Formula; Space group; Functional; Result
tetragonal Mg₃Zn₂Te₅; I4̄m2; r2SCAN+D3(BJ); unit-cell volume (20 atoms) 621.9 Å³
HfMnAuRh; F-43m; PET-OMat-S (machine-learned potential); unit-cell volume (16 atoms) 272.4 Å³